DFT results

magnesium antimonate (P-31m) | HSE | volume of the conventional unit cell (9 atoms): 105.1 Å³
LiMgCoMo3N6 (P-6c2) | r²SCAN | volume of the conventional unit cell (Z = 2): 227.3 Å³ | volume per atom: 9.470 Å³
CoPdSi4 (R-3m) | r²SCAN | unit cell volume (hexagonal axes, Z = 3): 252.7 Å³
B1 cadmium(II) oxide | rev-vdW-DF2 | unit cell volume (Z = 4): 105.5 Å³
Ti2MoB2 (P4/mbm) | LDA | volume of the unit cell: 109.4 Å³ | number of atoms in the cell: 10
RbSr2CdF8 (Pmmm) | r²SCAN | volume of the conventional unit cell: 198.6 Å³ | number of formula units Z: 1
AlBP2 (P-3m1) | rVV10 | cell volume: 114.5 Å³ | number of formula units Z: 2
Nb2OF8 (C2/m) | r²SCAN | volume of the conventional unit cell (Z = 2): 301.4 Å³
Hg8Bi (P-1) | r²SCAN | unit cell volume (Z = 1): 250.9 Å³ | volume per atom: 27.88 Å³
ZrTiLi2 (Imma) | r²SCAN | volume of the conventional unit cell (16 atoms): 324.5 Å³
MnP-type iridium monosilicide (Pnma) | GGA-PBEsol | unit cell volume (8 atoms): 111.9 Å³
Pb5C3Ge2 (P3m1) | GGA-PBEsol | unit-cell volume: 225.7 Å³ | number of formula units Z: 1 | volume per atom: 22.57 Å³